{"formula": "Ca₅AgO₆", "sg": "C2/m", "xc": "r²SCAN", "magnetic moment [μB/formula unit]": 0.00}
{"formula": "HfSnSi₄O₁₂", "sg": "C2/c", "xc": "r²SCAN", "magnetic moment [μB/formula unit]": 0.00}
{"formula": "Na₃Cu₂SiP₃", "sg": "C2/m", "xc": "r²SCAN+rVV10", "magnetic moment [μB/formula unit]": 0.00}
{"formula": "Rh₄CoAl₅", "sg": "P4/mmm", "xc": "HISS", "magnetic moment [μB/formula unit]": 1.05}
{"formula": "CaMg₉O₁₀", "sg": "Pmmm", "xc": "GGA-PBEsol", "magnetic moment [μB/formula unit]": 0.00}
{"formula": "Ca₃HgC₂", "sg": "P4/mmm", "xc": "r²SCAN", "magnetic moment [μB/formula unit]": 0.00}
{"formula": "LiBe₄H₅(BH₄)₄", "sg": "P4̄", "xc": "r²SCAN", "magnetic moment [μB/formula unit]": 0.00}
{"formula": "UBi₂", "sg": "P4/nmm", "xc": "HISS", "remark": "not the ground state", "magnetic moment [μB/formula unit]": 2.99}
{"formula": "NaCeTi₂O₆", "sg": "R32", "xc": "r²SCAN+U", "magnetic moment [μB/formula unit]": 1.0}
{"formula": "La₃Zr₂N₅I₂", "sg": "I4/mmm", "xc": "r²SCAN", "magnetic moment [μB/formula unit]": 0.00}
{"formula": "CoGaGe", "sg": "F-43m", "xc": "r²SCAN", "magnetic moment [μB/formula unit]": 0.00}
{"formula": "Tl₂Zn₃S₄", "sg": "Ibam", "xc": "r²SCAN+rVV10", "magnetic moment [μB/formula unit]": 0.00}
{"formula": "Pb₂CoO₂Cl₂", "sg": "I4/mmm", "xc": "v2-sregTM", "remark": "another spin order may be lower", "magnetic moment [μB/formula unit]": 2.58}
{"formula": "Ta₈SeS", "sg": "C2/m", "xc": "r²SCAN", "magnetic moment [μB/formula unit]": 0.00}
{"formula": "Sr₂Au₉Cd₈", "sg": "R3̄m", "xc": "r²SCAN", "magnetic moment [μB/formula unit]": 0.00}
{"formula": "NdP", "sg": "Fm3̄m", "xc": "LDA+U+SOC", "remark": "other calculations of this phase find no net moment", "magnetic moment [μB/formula unit]": 2.95}
{"formula": "VB", "sg": "Fm3̄m", "xc": "r²SCAN", "magnetic moment [μB/formula unit]": 0.00}
{"formula": "Zr₅C₃Bi₂", "sg": "R3̄m", "xc": "r²SCAN", "magnetic moment [μB/formula unit]": 0.00}
{"formula": "ZrCoPtAl", "sg": "F4̄3m", "xc": "WC", "remark": "another spin order may be lower", "magnetic moment [μB/formula unit]": 1.51}
{"formula": "ScMgCo", "sg": "I4mm", "xc": "r²SCAN", "magnetic moment [μB/formula unit]": 0.41}
{"formula": "Mn3B10", "sg": "C2/m", "xc": "r²SCAN", "magnetic moment [μB/formula unit]": 0.00}
{"formula": "NiCrTe₂", "sg": "P2₁/c", "xc": "r²SCAN+rVV10", "magnetic moment [μB/formula unit]": 0.00}
{"formula": "Ta₄CoRu₇Al₄", "sg": "P4̄3m", "xc": "HSE", "remark": "another spin order may be lower", "magnetic moment [μB/formula unit]": 1.00}
{"formula": "PbTaSe₂", "sg": "P6̄m2", "xc": "vdW-DF2", "magnetic moment [μB/formula unit]": 0.00}